Simulation summary

CaLa2Te2 in P4/mbm / r2SCAN+rVV10 / volume of the unit cell 321.1 Å³ / number of atoms in the cell 10 / volume per atom 32.11 Å³
LiZnP in F-43m / PET-OMAD-S (machine-learned potential) / volume of the unit cell (Z = 4) 182.4 Å³
CaY2Ru in P4/mmm / PET-MAD-S 1.6 (machine-learned potential) / volume of the unit cell 114.0 Å³ / number of formula units Z 1 / volume per atom 28.51 Å³
La4PdRh3 in Cm / r2SCAN / volume of the unit cell (16 atoms) 385.1 Å³ / volume per atom 24.07 Å³
beta-divanadium pentoxide / r2SCAN+rVV10 / volume of the unit cell 156.0 Å³ / number of formula units Z 2 / volume per atom 11.14 Å³
hafnium germanate in I4_1/amd / r2SCAN / volume of the unit cell (24 atoms) 278.5 Å³
La3Sb2Te in P-3m1 / HSE06 / volume of the unit cell (6 atoms) 207.0 Å³ / volume per atom 34.50 Å³
Ge2SeTe in P2_1/m / rev-vdW-DF2 / volume of the unit cell 204.8 Å³ / number of atoms in the cell 8
BaReN2 in P4/mmm / r2SCAN / volume of the unit cell (Z = 1) 67.48 Å³ / volume per atom 16.87 Å³
Sr2ThLi2S5 in C2/m / PBEsol / volume of the unit cell 449.2 Å³ / number of atoms in the cell 20 / volume per atom 22.46 Å³
Ag7PbCd4Ge4S16 in P1 / r2SCANh / volume of the unit cell 753.6 Å³ / number of atoms in the cell 32 / volume per atom 23.55 Å³
PdNiSn in P4/nmm / r2SCAN / volume of the unit cell (6 atoms) 95.71 Å³ / volume per atom 15.95 Å³